Computed values

- Rb4CuF7 [C2/m]: DFT (r2SCAN) energy above hull 62 meV/atom, cohesive energy 3.63 eV/atom, density 3.82 g/cm³
- tetragonal ScZr$_{3}$Sb$_{2}$ [I4mm]: DFT (r2SCAN) (remark: without LO-TO splitting) highest zone-center phonon frequency 247 cm-1
- orthorhombic Y$_{2}$Co$_{3}$Si$_{5}$ [Ibam]: DFT (r2SCAN) states at the Fermi level 0.46 per eV per atom
- tetragonal Ti$_{4}$MnBe$_{3}$ [P4/mmm]: DFT (r2SCAN) states at the Fermi level per eV per atom of its element (Ti 3d) 0.50, states at the Fermi level per eV per atom of its element (Mn 3d) 0.34
- Heusler ScPt$_{2}$In: DFT (r2SCAN) net magnetic moment 0.00 μB/atom
- trigonal V$_{4}$S$_{5}$Se$_{2}$Te [P3m1]: HSE06+D3(BJ) largest spin moment on one atom 1.272 μB
- Ba3SrRe2N6 [P-3m1]: hybrid DFT (HSE06) theoretical least direct gap 3.08 eV, theoretical band gap with spin-orbit coupling 3.02 eV, theoretical least direct gap with spin-orbit coupling 3.02 eV
- K–GaSb(001) interface: DFT (r2SCAN) interface energy -0.65 J/m²
- LiLaW2O8 [P-1]: DFT (r2SCAN) electrons per atom (filled shells, O 2p) 4.8, band centre from the valence band top (filled shells, O 2p) -1.97 eV
- monoclinic BaFe$_{2}$S$_{3}$ [Pm], 2p3/2 core orbital of sulfur: hybrid DFT (HSE06) binding energy from the valence band top 160.54 eV
- tetragonal Sc$_{2}$Sb [P4/nmm]: r²SCAN+rVV10 density of states within about 0.2 eV of the Fermi level 0.853 states/eV per atom
- orthorhombic Ag$_{5}$In$_{2}$ [Cccm]: DFT (r2SCAN) volume 19.2 Å³/atom